Simulation summary

| formula | space group | system | lab value | functional | remark | result |
|---|---|---|---|---|---|---|
| La2BiSn3O6Br3 | Cm | - | - | HSE06 | - | ρ 6.540 g/cc; average distance from each atom to its closest neighbor 2.474 Å; lattice constant a 12.57 Å; b-axis length 5.624 Å; cell parameter along the c axis 10.53 Å; conventional unit cell angle β 126.5 ° |
| MoMnIrGe | F-43m | - | - | r2SCAN | - | free-carrier plasma frequency 2.84 eV; root-mean-square Fermi velocity 3.69 ×10⁵ m/s; ρ0λ product 24.8 ×10⁻¹⁶ Ω m²; current spin polarization 49 % |
| C4H6Cl2N2OV | P-1 | - | - | r2SCAN+rVV10 | - | 44 component of the elastic stiffness tensor in Voigt notation 14.3 GPa; 55 component of the elastic stiffness tensor in Voigt notation 13.9 GPa; 66 component of the elastic stiffness tensor in Voigt notation 8.9 GPa; 14 component of the elastic stiffness tensor in Voigt notation -0.1 GPa; 15 component of the elastic stiffness tensor in Voigt notation -2.7 GPa; 16 component of the elastic stiffness tensor in Voigt notation -1.2 GPa |
| WPdPt2 | P4/mmm | - | - | r2SCAN | - | average interband ε₂ between 800 and 2500 nm 43 |
| ScPtIn2 | Cmcm | - | - | r2SCAN | - | energy width ΔE of the hyperbolic window 0.00 eV; average interband ε₂ between 800 and 2500 nm 30 |
| Sb2S3 | R-3m | - | Sb2S3 (Pnma): smallest direct gap = 1.72 eV (single crystal, direct, optical absorption); Sb2S3 (orthorhombic, Pnma): band gap = 1.72 eV (298 K, direct) | HSE06 | - | calculated minimum direct band gap 0.78 eV; bandgap calculated with spin–orbit coupling (SOC) 0.68 eV; calculated minimum vertical band gap in the presence of SOC 0.68 eV |
| Y5GeSi2 | I4/mcm | - | - | r2SCAN | - | maximum on-site magnetic moment 0.15 μ_B; magnetisation μ0M 0.05 T; absolute value of the spin polarization at EF 64 % |
| Sn2B2O5 | P1 | holes | - | HSE06+SOC | - | maximum power factor per unit relaxation time (PF/τ) at 300 K 8.9 ×10¹⁰ W/(m K² s); maximum power factor per unit relaxation time (PF/τ) at 600 K 7.6 ×10¹⁰ W/(m K² s); maximum power factor per unit relaxation time (PF/τ) at 900 K 6.5 ×10¹⁰ W/(m K² s) |
| SrAlGa4 | P6/mmm | - | - | PET-OMAD-S (machine-learned potential) | without LO-TO splitting | highest phonon wavenumber at q = 0 (without LO–TO splitting) 199 cm^-1 |
| CrGeSbO6 | P42nm | at 600 kelvin | - | r2SCAN+U | - | a-axis lattice thermal conductivity of a single 100 nm grain 9.0 W m⁻¹ K⁻¹; lattice thermal conductivity along the b axis within a single 100 nm grain 9.0 W m⁻¹ K⁻¹; lattice thermal conductivity κL of an individual 100 nm crystallite along the c axis 9.8 W m⁻¹ K⁻¹ |
| Lu2O2(SO4) | C2/c | - | - | r2SCAN | - | calculated minimum direct band gap 6.11 eV |
| SrSeO3 | P21/m | Er-for-Sr substitution | - | r2SCAN with HSE06 band edges | - | E_ZPL (hole capture, initial charge 0) 3.44 eV; Franck–Condon shift for hole capture at charge 0 2.12 eV; mean phonon energy of the q → q + 1 hole-capture transition with q = 0 41 meV; lower bound on the Huang–Rhys factor S for hole capture in charge state 0 51.7; classical NMP hole-capture barrier (initial charge state 0) 0.21 eV; PL band maximum ħω_max for radiative capture of a VBM hole in charge state 0 1.32 eV |
| GaAs | - | Pt-for-Ga substitution, at the defect's most favorable μ limit | - | r2SCAN with HSE06 band edges | further charges may be stable | energy of defect formation with the Fermi level at the gap centre 2.27 eV |
| zincblende MnSe | - | - | - | r2SCAN shifted to the HSE06 gap | - | optical absorption edge at 10 μm⁻¹ (direct transitions only) 3.80 eV; α_dir(589 nm) 0.00 per μm; ideal solar cell efficiency for a 0.5 μm thick absorber with direct absorption only 1.1 % |
| C11H10N2O2 | P21 | - | - | r2SCAN+rVV10 | - | N 2p orbital occupancy per atom 3.5; nitrogen 2p band centre (filled states only, valence band top at zero) -5.73 eV |
| In6PAs3Sb2 | P-4m2 | - | - | HSE06 | - | calculated largest energy gap near the Fermi level 0.224 eV; calculated E_gap (HOMO-LUMO) 0.224 eV |